Simulation summary

crystal	symmetry	method	remark	result
CuB2C8N8 (copper(II) tetracyanoborate)	#12	HSE06+D3	-	conventional cell volume (38 atoms) 575.6 Å³
hafnium tungsten oxide (HfWO4)	#123	GGA-PBE	-	conventional cell volume 62.88 Å³; number of formula units Z 1; volume per atom 10.48 Å³
AgCuBrI	P3m1	r²SCAN	-	conventional cell volume (Z = 1) 114.5 Å³
iridium germanide (Ir5Ge3)	#166	r²SCAN	-	conventional cell volume (hexagonal axes, Z = 3) 371.0 Å³; volume per atom 15.46 Å³
DyCoGe	Pnma	r²SCAN	-	conventional cell volume 211.8 Å³; number of atoms in the cell 12; volume per atom 17.65 Å³
Zr2Sn	I4/mcm	r²SCAN	-	conventional cell volume 275.1 Å³; number of atoms in the cell 12
Pb-Sn-Bi compound PbSnBi2	#122	r²SCAN	-	conventional cell volume (Z = 4) 699.0 Å³
LaGaTeSe	#26	HISS	-	conventional cell volume (8 atoms) 214.1 Å³
Nb-W-Mo compound NbW2Mo3	#65	r²SCAN+D3(BJ)-ATM	-	conventional cell volume 191.5 Å³; number of formula units Z 2; volume per atom 15.96 Å³
Bi3TeSe3	#11	MACE-MPA-0 (machine-learned potential)	doubtful: it relaxed to a cell whose proportions differ from the given one's by over 8%	conventional cell volume 473.0 Å³; number of formula units Z 2
SbAlP2	P-4m2	RPBE	-	conventional cell volume 104.8 Å³; number of atoms in the cell 4
Ga-Al compound Ga2Al5	#12	PET-OMAD-S (machine-learned potential)	-	conventional cell volume (14 atoms) 230.1 Å³; volume per atom 16.44 Å³